Simulation summary

| Crystal | Space group | Functional | Cell volume (40 atoms) [Å³] | Volume per atom [Å³] |
|---|---|---|---|---|
| orthorhombic NaMg4 | Pbcm, No. 57 | r²SCAN | 1021 | 25.53 |